r²SCAN+rVV10 gives polar orthorhombic ZrO2 (100) covered by tetragonal HfSiS (001) (remark: this method failed a lab check: work of separation) an ideal work of separation of 1.95 J/m2.
rVV10 gives Lu2PbI2 (space group R-3m) (-2.25% biaxial strain in the (0001) plane, other dimensions held) a calculated VBM–CBM gap of 0.00 eV.
DFT-r2SCAN predicts that TaSiAs (space group P4/nmm) has a plasma energy ħω_p along a of 2.6 eV and an ωp (E ∥ c) of 3.1 eV.
r²SCAN with spin–orbit coupling gives CuBS2 (space group I-42d) a valence-band spin splitting of 0.00 meV and a CB spin splitting of 0.00 meV.
DFT-HSE06 predicts that Sr5Sn2P6 (space group Pbam) has a calculated VBM–CBM gap of 0.75 eV.
DFT-r2SCAN gives Bi4O7 (space group P-1) a self-trapping energy of the electron polaron of 0.58 eV and an electron polaron level depth (E_CBM − ε_pol) of 1.44 eV.
DFT-PBEsol gives anatase (titanium dioxide) (sheared by +4.5% between the [001] and [100] axes) (remark: doubtful: the differences between the cells may be largely numerical noise or rounding) a min. optical phonon freq. at Γ (imag. as negative) of 133.7 1/cm.
DFT-PBEsol predicts that RbC2N2Br (space group C2/m) (biaxially strained by -2.25% in the (001) plane) has a min. optical phonon freq. at Γ (imag. as negative) of -93.51 1/cm, a mean clamped-ion dielectric constant of 2.311 and a directionally averaged long-wavelength refractive index of 1.520.